Computed values

Formula & Symmetry & Functional & Remark & Magnetic moment [μB/formula unit] \\
\hline
BaCaMnO4 & I4mm & vdW-DF & - & 0.00 \\
CdMnGeO4 & No. 74 & r2SCAN+U+rVV10 & - & 0.00 \\
LiMnF3 & Pm-3m & PBEsol & - & 0.00 \\
VTi3S4Te4 & No. 156 & TPSS & another spin order may be lower & 0.91 \\
BaMnSb & No. 129 & PBEsol+SOC & not the ground state & 3.93 \\
Rb2W3Mo3Te6 & No. 174 & r2SCAN & - & 0.00 \\
Ba4SrMn5O15 & P4/mmm & r2SCAN & another spin order may be lower & 17.15 \\
RbAsF4 & No. 15 & r2SCAN & - & 0.00 \\
Nb4CrN5 & I4/m & r2SCAN+rVV10 & another spin order may be lower & 2.73 \\
MnBeZn2O4 & No. 121 & WC & another spin order may be lower & 5.00 \\
Ru2AgP3 & No. 131 & r2SCAN+rVV10 & - & 0.00 \\
KAgMgTe2 & P3m1 & r2SCAN+rVV10 & - & 0.00 \\
TlCaAl3Si5O16 & No. 2 & r2SCAN+rVV10 & - & 0.00 \\
Ta3W5 & No. 166 & r2SCAN & - & 0.00 \\
MgCrO4 & Cmcm & r2SCAN & - & 0.00 \\
YSnNbO6 & No. 14 & r2SCAN & - & 0.00 \\
YVI5 & No. 63 & r2SCAN+U+rVV10 & - & 0.00 \\
Rb3HfSbS2 & No. 8 & r2SCAN+rVV10 & - & 0.00 \\
Cs2K4SbP & No. 123 & r2SCAN+rVV10 & - & 0.00 \\
Ru9Be3O4 & No. 156 & r2SCAN & - & 0.00 \\
Pb2PoTe & No. 166 & r2SCAN+rVV10 & - & 0.00 \\
BeGeN2 & No. 33 & r2SCAN+rVV10 & - & 0.00 \\
Ba24N7HF24 & Cm & r2SCANh & the magnetic order is undecided & 2.00 \\
Ba2IrNbO6 & No. 225 & r2SCAN+rVV10 & - & 0.00 \\
NiPdTe2 & No. 164 & r2SCAN+rVV10 & - & 0.00 \\
Sr2Fe2OSe2F2 & No. 139 & HSE06 & other calculations of this phase find no net moment & 8.00 \\
B6O3N4 & No. 176 & r2SCAN & - & 0.00 \\
MgHg2 & P6222 & r2SCAN & - & 0.00 \\
Zn2GaAlAs2S2 & No. 6 & r2SCAN & - & 0.00 \\
VPtTe4 & No. 164 & rSCAN & another spin order may be lower & 1.74 \\
PrMg2Zn4 & P4/nmm & r2SCAN & 4f moments left out & 0.00 \\
V3ZrSe6Te2 & No. 6 & PBE+D3(BJ) & another spin order may be lower & 3.22 \\